DFT results

## GeSi6C (P3m1), +0.5% biaxial strain in the (0001) plane
PET-MAD-S 1.6 (machine-learned potential) results
min. optical phonon freq. at Γ (imag. as negative): 83.56 cm-1

## Hf₂RhZn (P4/mmm)
PBEsol+DMFT results
largest long-lived d-shell local moment in the paramagnetic state: 0.078 μ_B
max. d-shell μ_inst: 1.231 μ_B
ratio of the quasiparticle effective mass to the band mass: 1.038

## AuInSe₂ (I4̄2d), (101) surface
DFT (r2SCAN) results
E_surf: 0.12 J/m2

## NaP₁₅ (P1̄)
r²SCAN+rVV10 results
ΔEf: -0.10 eV atom⁻¹

## iridium(100) on a barium orthoplumbate (001) substrate
r²SCAN+rVV10 with HSE06 band edges results
remark: this method failed a lab check: a barrier's change between two metals on one substrate
Schottky barrier Φn: -0.22 eV
Schottky barrier Φp: 2.63 eV

## potassium chloride (100)/SrCuAs(101̄2) heterojunction, coincidence cell 2
r²SCAN+rVV10 with HSE06 band edges results
hole barrier from the film into the substrate: -5.74 eV
electron barrier from the substrate into the film: 0.326 eV

## LaNiCuP₂ (I4̄m2)
DFT (r2SCAN) results
maximum ρλ over the transport axes: 15.8 ×10⁻¹⁶ Ω m²

## MgIr₅ (R32)
DFT (r2SCAN) results
average Bader charge of Mg: 1.64 e
average Bader charge of Ir: -0.33 e